First-principles data

trigonal LaMgAlSiN4 in P31, no. 144 was studied in an estimate of Ce³⁺'s light (r2SCAN+U ΔSCF and a learned potential's force constants), where its predicted Stokes shift ΔS of the Ce³⁺ activator equals 0.24 eV and its estimated PL linewidth of each Ce(III) doublet component at T = 300 K equals 214 meV.